Computed values

We ran r²SCAN+rVV10 on AgIn3As2Te2 (P-4m2) and found that its bulk modulus B is 52 GPa.